First-principles data

Compound; Space group; Functional; Result
BaB2Se4; Cc; DFT-PBE; unit cell volume (28 atoms) 716.0 Å³
Co4 Nb1 Ta1; No. 216; DFT-PBEsol; "unit cell volume 292.4 Å³; number of formula units Z 4"
H30Si14C6O25; R-3; r²SCAN+rVV10; unit cell volume (hexagonal axes, 225 atoms) 3370 Å³
Bi2 La4 Se1 Sn1; No. 10; r²SCAN+rVV10; unit cell volume (Z = 1) 273.3 Å³
HfSiGe2O8; C2/m; DFT-PBEsol; unit cell volume (24 atoms) 232.5 Å³
Ag2 Pd1 Y3; No. 123; DFT-PBEsol; "unit cell volume 133.4 Å³; number of formula units Z 1"
Li1 N6 Na1; No. 156; DFT-r2SCAN; "unit cell volume 110.6 Å³; number of formula units Z 1"
C2 Ca1 Ga2; No. 10; DFT-PBE; unit cell volume (Z = 1) 76.46 Å³
Ga2 In3 Sn3; No. 71; DFT-r2SCAN; unit cell volume (Z = 2) 394.4 Å³
Fe6 Ga2 Ni1; No. 71; DFT-r2SCAN; unit cell volume (Z = 2) 218.5 Å³
NaGaH4 (sodium tetrahydrogallate); No. 152; DFT-r2SCAN; "unit cell volume 231.5 Å³; number of formula units Z 3"
Sc4GaN5; R-3m; PET-OMAD-S (machine-learned potential); "unit cell volume (hexagonal axes) 323.5 Å³; number of atoms in the cell 30"
Cd1 S1 Se1 Zn1; No. 24; DFT-PBEsol; "unit cell volume 384.0 Å³; number of formula units Z 4"
Ca2 Co1 N2 Ni1; No. 47; DFT-r2SCAN; "unit cell volume (Z = 1) 88.62 Å³; volume per atom 14.77 Å³"
Cu6 O5 Tl4; No. 159; r²SCAN+U; unit cell volume (30 atoms) 513.3 Å³
As1 Au1 O6 Sn2; No. 25; DFT-PBEsol; "unit cell volume (Z = 1) 142.0 Å³; volume per atom 14.20 Å³"
ZrRhAs; F-43m; DFT-r2SCAN; "unit cell volume 223.9 Å³; number of formula units Z 4"
Hf1 N6 Ti5; No. 164; DFT-PBEsol; "unit cell volume 115.9 Å³; number of formula units Z 1"
I3 K2 Na1; No. 71; DFT-PBEsol; "unit cell volume 472.8 Å³; number of formula units Z 2"
O8 Zr5; No. 166; MACE-MPA-0 (machine-learned potential); unit cell volume (hexagonal axes, 39 atoms) 547.0 Å³
cubic perovskite BZO; -; WC; "unit cell volume 73.54 Å³; number of atoms in the cell 5; volume per atom 14.71 Å³"
VCl3 (vanadium trichloride); No. 167; PET-OMat-S (machine-learned potential); unit cell volume (hexagonal axes, 24 atoms) 522.2 Å³
Ca1 Cd1 F4; No. 123; r²SCAN+D4; "unit cell volume 78.88 Å³; number of atoms in the cell 6; volume per atom 13.15 Å³"
Al4 Fe5 Si1; No. 123; SevenNet-0 (machine-learned potential); "unit cell volume 115.8 Å³; number of formula units Z 1"
TaTe4 (tantalum tetratelluride); No. 124; PET-OMAD-S (machine-learned potential); unit cell volume (10 atoms) 288.4 Å³
F6 Ge1 Hg1; No. 123; PBE+D3(BJ); unit cell volume (Z = 1) 153.7 Å³
O6 Si1 Zr2; No. 88; DFT-r2SCAN; unit cell volume (Z = 8) 751.7 Å³
21R-carborundum; -; Tersoff (force field); "unit cell volume (hexagonal axes) 434.9 Å³; number of formula units Z 21"
Cs3ScF6; Fm-3m; WC; "unit cell volume 872.7 Å³; number of formula units Z 4; volume per atom 21.82 Å³"
Ba1 Ca1 O6 Ti2; No. 38; SevenNet-0 (machine-learned potential); "unit cell volume 268.3 Å³; number of formula units Z 2"
Al1 As1 Ga1 N1; No. 160; DFT-PBE; unit cell volume (hexagonal axes, Z = 3) 205.7 Å³
CuInTe2 (copper indium ditelluride); No. 6; r²SCAN+D3(BJ); "unit cell volume 112.9 Å³; number of atoms in the cell 4"